DFT results

AgAu2PS4 (space group I-42m, no. 121)
functional: DFT (r2SCAN)
lowest zone-centre optic mode frequency (negative when imaginary): -49.52 cm-1

Sr2Au3Ge (space group R-3m, no. 166), -1.5% biaxial strain in the (0001) plane
functional: DFT-PBEsol
lowest zone-centre optic mode frequency (negative when imaginary): 42.12 cm-1

SrO4I2 (space group Ccce)
functional: vdW-DF-cx
remark: doubtful: it relaxed to a cell whose proportions differ from the given one's by over 8%
lowest zone-centre optic mode frequency (negative when imaginary): 28.45 cm-1

Lu3LiAl2 (space group P4/mmm, no. 123)
functional: DFT (r2SCAN)
lowest zone-centre optic mode frequency (negative when imaginary): 62.36 cm-1

InGaSc2N4 (space group R3m), on the lattice of InGaAl2N4
functional: DFT-PBEsol
lowest zone-centre optic mode frequency (negative when imaginary): 29.42 cm-1
mean high-frequency relative permittivity: 6.772
n_avg (long-wavelength limit, mean over directions): 2.602
birefringence (n_e − n_o): 0.006

CdHgZn2S4 (space group R3m, no. 160)
functional: DFT-PBEsol
lowest zone-centre optic mode frequency (negative when imaginary): 27.78 cm-1

Pd5AgSe (space group P4/mmm)
functional: PET-OMat-S (machine-learned potential)
lowest zone-centre optic mode frequency (negative when imaginary): 78.08 cm-1

ZrSnPtS6 (space group Cm, no. 8), on the lattice of ZrSnPtSe6
functional: rVV10
lowest zone-centre optic mode frequency (negative when imaginary): -34.42 cm-1